Computed values

| compound | space group | method | quadrupole coupling constant CQ of ⁷Li [MHz] |
|---|---|---|---|
| monoclinic Li2NiO3 | C2/m | r2SCAN+U | 0.184 |
| orthorhombic RbLiO | Pnma | r2SCAN+U | 0.531 |